## Ru
BLYP results
unit cell volume: 28.84 Å³
number of atoms in the cell: 2
volume per atom: 14.42 Å³

## SrCaAgMg in Cm
DFT (PBEsol) results
unit cell volume (Z = 8): 986.5 Å³
volume per atom: 30.83 Å³